DFT (r2SCAN) gives ZrNiRhIn (space group F-43m) a wavelength at the reflectance minimum of 630 nm and a reflectance at the dip of 38 %.
DFT (r2SCAN) gives Ba2Pd3GaSn4 (space group P-4m2) a wavelength at the reflectance minimum of 410 nm and a reflectance at the dip of 37 %.